Simulation summary

Compound & Space group & Case & Method & Remark & Result \\
\hline
Fm-3m Ir(111) on P-3m1 SrMg2N2(0001) & - & - & r2SCAN+rVV10 with HSE06 band edges & this method failed a lab check: a barrier's change between two metals on one substrate & n-type Schottky barrier height 2.11 eV; p-type Schottky barrier height 0.838 eV \\
Hf2Pd4ZnAl & P-3m1 & - & r2SCAN & - & optical dielectric constant (real part, 633 nm) -0.76; imaginary part of the dielectric function at 633 nm 7.5 \\
MnCoNi2 & Pmmm & +0.75% biaxial strain in the (001) plane & MEAM (force field) & - & cell volume per atom 11 Å^3/atom \\
TlCdCo2Cl8 & P-1 & - & r2SCAN+U+rVV10 & - & cell volume per atom 25 Å^3/atom \\
rhombohedral IrCa$_4$O$_6$ & R$\bar{3}$c, no. 167 & - & r2SCAN & - & volume scaling exponent of the magnetic moment 0.06; bulk modulus 119 GPa \\
glassy 79Al$_2$O$_3$·21Y$_2$O$_3$ & - & - & r2SCAN+rVV10 & a learned potential made the glass & Cahill-Watson-Pohl minimum thermal conductivity at T = 300 K 1.3 W/m-K; glass-limit thermal conductivity from Cahill's formula for T ≫ Θ$_D$ 1.6 W/m-K; longitudinal acoustic (LA) sound velocity v$_{LA}$ 6.98 km s⁻¹; transverse sound speed c$_T$ 3.76 km s⁻¹ \\
rhombohedral Ir$_4$As$_4$TeS$_3$ & R3, no. 146 & - & revPBE0 & - & calculated E$_g$ 2.7 eV \\
rhombohedral Pt$_{28}$Ni$_9$ & R$\bar{3}$, no. 148 & - & r2SCAN & - & density ρ 18.72 g/cm3; formation energy ΔE$_{cp}$ relative to the most competing phases 125 meV atom⁻¹; cohesive energy (E$_{coh}$) 5.41 eV atom⁻¹; D(E$_F$) 1.23 per eV per atom \\
Sr2IrO4 & I41/acd & dilute Cu solute & r2SCAN & it replaces Ir; with a chemical potential of -0.06 eV for the replaced atom & solution enthalpy referenced to the pure solute element 0.08 eV \\
monoclinic NiNb$_2$Se$_4$S$_2$ & C2/m, no. 12 & - & r2SCAN+rVV10 & - & absorption cross section per unit volume of a small sphere in water from 400 to 700 nm 10 μm²/μm³; absorption cross section per unit volume of a small sphere in water from 700 to 1350 nm 4.7 μm²/μm³ \\
CrAs2Se6 & R3 & +2.4% biaxial strain in the (0001) plane & PBEsol+DMFT & - & max. long-lived d moment (PM state) 2.747 μ_B; largest equal-time local magnetic moment of any d shell 3.097 μ_B \\
(010) triclinic Bi$_2$CsBr$_7$ surface & P$\bar{1}$, no. 2 & Br-terminated, with Br and Cs beneath & r2SCAN+rVV10 & - & surface formation energy 0.1 J/m² \\
tetragonal Bi$_2$O$_2$Se & I4/mmm, no. 139 & +1.5% [001] uniaxial strain & TM & - & calculated E$_g$ 0.6 eV \\
PtGeO4 & Cmmm & no spin & r2SCAN & - & density ρ 9.07 g/cm3; cohesive energy (E$_{coh}$) 4.69 eV atom⁻¹; D(E$_F$) 0.106 per eV per atom \\
TiNb3Ga4 & Pmm2 & - & r2SCAN & - & density of states N(E) averaged over approximately E$_F$ ± 0.2 eV 0.382 states/eV per atom; arithmetic mean of the Voigt and Reuss shear moduli 70.96 GPa; Young's modulus (Voigt–Reuss–Hill average) 185.0 GPa; ν (Hill average) 0.303; polycrystalline longitudinal sound velocity 5.727 km s⁻¹; transverse sound velocity v$_t$ of the polycrystalline aggregate 3.042 km s⁻¹ \\
tetragonal Pt$_2$RhFe & P4/mmm, no. 123 & - & r2SCAN & - & reflectivity (450 nm) 67 %; reflectivity (550 nm) 67 %; reflectivity (633 nm) 68 %; reflectivity (650 nm) 68 % \\
amorphous Si65B27Al8 oxide & - & - & r2SCAN+rVV10 & a learned potential made the glass; the cells have voids & constant-volume specific heat (harmonic approximation, 100 K) 0.281 J g⁻¹ K⁻¹; constant-volume specific heat (harmonic approximation, 150 K) 0.432 J g⁻¹ K⁻¹; constant-volume specific heat (harmonic approximation, 200 K) 0.562 J g⁻¹ K⁻¹; constant-volume specific heat (harmonic approximation, 250 K) 0.673 J g⁻¹ K⁻¹; constant-volume specific heat (harmonic approximation, 300 K) 0.769 J g⁻¹ K⁻¹; constant-volume specific heat (harmonic approximation, 400 K) 0.918 J g⁻¹ K⁻¹ \\
Li2MgCl2Br2 & Cmmm & - & SevenNet-0+D3(BJ) (machine-learned potential) & - & cell volume per atom 20 Å^3/atom \\
glassy 79In$_2$O$_3$·21Ga$_2$O$_3$ & - & - & r2SCAN+rVV10 & a learned potential made the glass & Cahill-Watson-Pohl minimum thermal conductivity at T = 300 K 0.90 W/m-K; glass-limit thermal conductivity from Cahill's formula for T ≫ Θ$_D$ 1.0 W/m-K; longitudinal acoustic (LA) sound velocity v$_{LA}$ 4.93 km s⁻¹; transverse sound speed c$_T$ 2.48 km s⁻¹ \\
Zn$_2$V$_{1.5}$P$_{0.5}$O$_7$ & C2/m, no. 12 & randomly substituted solid solution & r2SCAN & - & formation energy per atom -2.2 eV atom⁻¹ \\
SrMg2Al2N4 & Cm & - & r2SCAN & signs depend on the cell's orientation & r$_{62}$^el 0.93 pm/V; r$_{21}$^el 0.98 pm/V; r$_{11}$^el -0.55 pm/V; r$_{31}$^el -0.54 pm/V; r$_{53}$^el -0.54 pm/V; r$_{51}$^el 0.35 pm/V \\
cubic Ta$_3$InN$_4$ & Pm$\bar{3}$m, no. 221 & wavelength: 633, thickness: 10 & PBEsol & - & b* 18; C* 18; solar absorptivity of a planar surface 17 %; visible light transmittance of a film 10 nm thick 48 %; spectral width of the hyperbolic region 0.00 eV; ΔR between polarizations at 633 nm 0 points \\
tetragonal InBa$_2$O$_3$F & P4/nmm, no. 129 & sulfur at the fluorine position & r2SCAN with HSE06 band edges & further charges may be stable & PL FWHM (300 K, electron capture, initial charge 0) 0.57 eV \\
triclinic C$_{42}$F$_{28}$ & P$\bar{1}$, no. 2 & - & rVV10 & - & arithmetic mean of the Voigt and Reuss shear moduli 3.71 GPa; Young's modulus (Voigt–Reuss–Hill average) 10.13 GPa; ν (Hill average) 0.366 \\
orthorhombic Pt$_2$Ni$_3$ & Fdd2, no. 43 & - & r2SCAN & - & DOS(E$_F$) (with SOC) 1.19 per eV per atom; E$_{coh}$ with spin-orbit coupling 4.81 eV atom⁻¹ \\
RbPSe6 & Pca21 & - & r2SCAN+rVV10 & - & b-axis hole mass m$_h$,b 1.4 m_e; hole mass along the a-axis 6.1 m_e; c-axis hole effective mass 7.6 m_e \\
trigonal Ti$_2$SSe$_2$Te & P3m1, no. 156 & - & r2SCAN+rVV10 & without LO-TO splitting & highest phonon wavenumber at q = 0 (without LO–TO splitting) 347 cm⁻¹ \\
hexagonal Au$_3$Pd$_2$Y$_3$ & P$\bar{6}$2m, no. 189 & - & r2SCAN & - & Y 4d PDOS at E$_F$ (states/eV/Y atom) 1.00; Pd 4d PDOS at E$_F$ (states/eV/Pd atom) 0.12; Au 5d PDOS at E$_F$ (states/eV/Au atom) 0.071 \\
monoclinic V$_3$Mg$_2$O$_8$ & C2/m, no. 12 & at T = 300 K & r2SCAN+U & - & phonon frequency at which cumulative κ$_{lat}$ reaches 50% of the total 84 cm⁻¹; phonon frequency at which cumulative κ$_{lat}$ reaches 90% of the total 214 cm⁻¹ \\
orthorhombic ordered Cd$_{0.5}$Zn$_{0.5}$S & Pmc2$_1$, no. 26 & nitrogen at the sulfur position, 2b (0.5, 0.35, 0.85) & r2SCAN with HSE06 band edges & - & PL FWHM (300 K, electron capture, initial charge 0) 0.35 eV \\
Hf2NiRu & P4/mmm & - & r2SCAN & - & closest Hf–Ni contact distance 2.76 Å; closest Hf–Ru contact distance 2.79 Å \\
amorphous C90H10 at 2.555 g/cm³ & - & - & r2SCAN+rVV10 & a learned potential made the glass & Young's modulus 406.400 GPa; mean coordination number (MCN) 3.335; average nearest-neighbor bond length 1.484 Å; energy of formation ΔE$_f$ 0.532 eV atom⁻¹; calculated pressure 4.888 GPa \\